Computed values

Task: estimate the HSE06 result for tetragonal YIrNiP2 (space group I-4m2).
Answer: volume of the conventional unit cell (Z = 2) 148.0 Å³

Q: What does PBE give for orthorhombic BaTaO2N (space group Pmma)?
A: The volume of the conventional unit cell (Z = 2) is 141.1 Å³.

Task: estimate the MACE-MPA-0 (machine-learned potential) result for Ca2Mg2SiGe (space group P21/m).
Answer: volume of the conventional unit cell (12 atoms) 277.3 Å³

Task: estimate the r²SCAN result for NaY2S3 (space group P63/mmc).
Answer: volume of the conventional unit cell (12 atoms) 267.5 Å³ and volume per atom 22.29 Å³

Task: estimate the GFN1-xTB (tight binding) result for trigonal ordered AlP0.5As0.5 (space group P3m1).
Answer: volume of the conventional unit cell 85.77 Å³ and number of atoms in the cell 4

Task: estimate the PBEsol result for rhombohedral Hf5Tl2N3 (space group R-3m).
Answer: volume of the conventional unit cell (hexagonal axes, 30 atoms) 463.8 Å³ and volume per atom 15.46 Å³

Q: What does revPBE give for rhombohedral ordered PbS0.5Se0.5 (space group R-3m)?
A: The volume of the conventional unit cell (hexagonal axes) is 357.6 Å³ and the number of atoms in the cell is 12.

Q: What does r²SCAN give for hexagonal Ti2Fe3Si (space group P6_3/mmc)?
A: The volume of the conventional unit cell (Z = 2) is 154.8 Å³ and the volume per atom is 12.90 Å³.

Task: estimate the RPBE+SOC result for rhombohedral CaCNBi (space group R3m) (remark: doubtful: it relaxed to a cell whose proportions differ from the given one's by over 8%).
Answer: volume of the conventional unit cell (hexagonal axes, 12 atoms) 398.1 Å³

Task: estimate the r²SCAN result for tetragonal YCuOS (space group P4/nmm).
Answer: volume of the conventional unit cell (8 atoms) 121.1 Å³

Q: What does rev-vdW-DF2 give for orthorhombic WMoO6 (space group Pmc2_1)?
A: The volume of the conventional unit cell is 203.7 Å³ and the number of formula units Z is 2.

Q: What does PET-OMat-S (machine-learned potential) give for wurtzite CdTe?
A: The volume of the conventional unit cell (4 atoms) is 145.5 Å³.